BaTaF7 in Pa-3, interstitial H by r2SCAN with HSE06 band edges -> (+/-) CTL above the VBM 6.14 eV, (+/-) CTL below the CBM 1.93 eV
monoclinic Cu2Al2SeS3 in #5, substitutional N on the Se site (N_{Se}) by HSE06 hybrid DFT (remark: further charges may be stable) -> acceptor ionization energy (0/-) 0.51 eV, (0/-) CTL below the CBM 2.34 eV
orthorhombic Lu2WO6 in #19, substitutional N on the O site (N_{O}), 4a position with (x, y, z) = (0.18, 0.64, 0.82) by r2SCAN with HSE06 band edges (remark: further charges may be stable) -> (3+/2+) CTL above the VBM 1.12 eV, (3+/2+) CTL below the CBM 3.85 eV, (2+/+) CTL above the VBM 1.73 eV, (2+/+) CTL below the CBM 3.24 eV, (+/0) CTL above the VBM 1.78 eV, donor ionization energy (+/0) 3.18 eV
triclinic In(SeO3)(OH) in #2, H vacancy defect (Vac_{H}), 2i Wyckoff site with reduced coordinates (0.16, 0.24, 0.39) by r2SCAN with HSE06 band edges -> (2+/+) CTL above the VBM 0.42 eV, (2+/+) CTL below the CBM 4.75 eV, (+/0) CTL above the VBM 1.12 eV, donor ionization energy (+/0) 4.05 eV, acceptor ionization energy (0/-) 2.00 eV, (0/-) CTL below the CBM 3.17 eV
C in Fd-3m, P on C's site next to a vacancy of C by HSE06 hybrid DFT -> (+/0) CTL above the VBM 0.22 eV, donor ionization energy (+/0) 5.08 eV, acceptor ionization energy (0/-) 0.97 eV, (0/-) CTL below the CBM 4.34 eV
monoclinic RhSbP in #14, P vacancy defect (Vac_{P}) by HSE06 hybrid DFT -> acceptor ionization energy (0/-) 0.00 eV, (0/-) CTL below the CBM 0.73 eV
α-V2O5 in #59, substitutional F on the O site (F_{O}), 4e site (0.25, 0.1, 0.49) by HSE06 hybrid DFT -> (+/0) CTL above the VBM 2.13 eV, donor ionization energy (+/0) 1.24 eV
monoclinic B4C in #8, substitutional F on the C site (F_{C}), 2a position with (x, y, z) = (0.82, 0, 0.7) by HSE06 hybrid DFT -> (+/-) CTL above the VBM 1.84 eV, (+/-) CTL below the CBM 1.95 eV
monoclinic Mg2ZnS3 in #9, S-on-Zn antisite defect (S_{Zn}) by HSE06 hybrid DFT -> (-/2-) CTL above the VBM 2.45 eV, (-/2-) CTL below the CBM 1.65 eV
non-crystalline O60Y40, substitutional Bi on the Y site (Bi_{Y}), ⟨…⟩ over sites by HSE06 hybrid DFT (remark: this method failed its lab check; a learned potential made the glass) -> (2+/0) CTL above the VBM 1.46 eV, (2+/0) CTL below the CBM 3.73 eV
amorphous La2Si2O7, interstitial N, mean over sites by HSE06 hybrid DFT (remark: this method failed its lab check; a learned potential made the glass) -> (-/3-) CTL above the VBM 3.26 eV, (-/3-) CTL below the CBM 2.58 eV, (0/3-) CTL above the VBM 3.20 eV, (0/3-) CTL below the CBM 2.63 eV
monoclinic Sr3Al2P4 in #15, Al-on-P antisite defect (Al_{P}), on the 8f position with (x, y, z) = (0.12, 0.32, 0.02) by r2SCAN with HSE06 band edges -> (+/0) CTL above the VBM 0.60 eV, donor ionization energy (+/0) 1.38 eV, acceptor ionization energy (0/-) 1.08 eV, (0/-) CTL below the CBM 0.90 eV, (-/2-) CTL above the VBM 1.77 eV, (-/2-) CTL below the CBM 0.20 eV
NZP-type RbZr2(PO4)3, substitutional F on the O site (F_{O}), on the 36f position with (x, y, z) = (0.05, 0.21, 0.2) by HSE06 hybrid DFT -> (+/-) CTL above the VBM 4.36 eV, (+/-) CTL below the CBM 1.97 eV
Y4Zr3O12 in P-1, O vacancy, site 2i at 0.17 0.43 0.57 by r2SCAN with HSE06 band edges (remark: further charges may be stable) -> (-/2-) CTL above the VBM 5.10 eV, (-/2-) CTL below the CBM 0.73 eV
monoclinic Mg2ZnTe3 in #9, Zn-on-Te antisite defect (Zn_{Te}), 4a position with (x, y, z) = (0.38, 0.08, 0.14) by HSE06 hybrid DFT -> (2+/+) CTL above the VBM 1.24 eV, (2+/+) CTL below the CBM 1.68 eV, (+/0) CTL above the VBM 1.35 eV, donor ionization energy (+/0) 1.58 eV, acceptor ionization energy (0/-) 2.15 eV, (0/-) CTL below the CBM 0.78 eV
C20H44Li2N4 in P-1, H vacancy by DD-RSH-CAM -> (+/0) CTL above the VBM 0.82 eV, donor ionization energy (+/0) 5.76 eV, acceptor ionization energy (0/-) 4.21 eV, (0/-) CTL below the CBM 2.37 eV
monoclinic Sr2BiScO6 in #14, Sr vacancy defect (Vac_{Sr}) by r2SCAN with HSE06 band edges -> (2+/+) CTL above the VBM 0.67 eV, (2+/+) CTL below the CBM 3.03 eV, (-/2-) CTL above the VBM 1.19 eV, (-/2-) CTL below the CBM 2.51 eV
MgZn2Te3 in Cc, Al on Zn's site, site 4a at 0.0 0.42 -0.0 by DD-RSH-CAM -> (+/-) CTL above the VBM 2.57 eV, (+/-) CTL below the CBM 0.56 eV
orthorhombic BaCu6Ge2S8 in #57, substitutional N on the S site (N_{S}), Wyck. 4d, x/a = 0.42, y/b = 0.77, z/c = 0.25 by HSE06 hybrid DFT (remark: further charges may be stable) -> acceptor ionization energy (0/-) 0.30 eV, (0/-) CTL below the CBM 1.79 eV
cubic Cu6SnWS8 in #216, substitutional Sb on the Sn site (Sb_{Sn}) by HSE06 hybrid DFT -> (+/0) CTL above the VBM 1.02 eV, donor ionization energy (+/0) 0.59 eV, acceptor ionization energy (0/-) 1.48 eV, (0/-) CTL below the CBM 0.12 eV
orthorhombic Ca2HfO4 in #55, interstitial Hf (Hf_{i}) by DD-RSH-CAM (remark: further charges may be stable) -> (+/0) CTL above the VBM 6.22 eV, donor ionization energy (+/0) 0.78 eV
WMoS4 in P-6m2, interstitial H by r2SCAN+rVV10 with HSE06 band edges (remark: further charges may be stable) -> (+/0) CTL above the VBM 0.90 eV, donor ionization energy (+/0) 0.47 eV
ZnP2S6 in C2/c, interstitial S by HSE06 hybrid DFT (remark: further charges may be stable) -> acceptor ionization energy (0/-) 2.40 eV, (0/-) CTL below the CBM 0.64 eV, (-/2-) CTL above the VBM 2.85 eV, (-/2-) CTL below the CBM 0.20 eV
triclinic K4SnO4 in #2, O vacancy defect (Vac_{O}), 2i Wyckoff site with reduced coordinates (0.03, 0.8, 0.88) by r2SCAN with HSE06 band edges (remark: further charges may be stable) -> (2+/0) CTL above the VBM 2.24 eV, (2+/0) CTL below the CBM 1.77 eV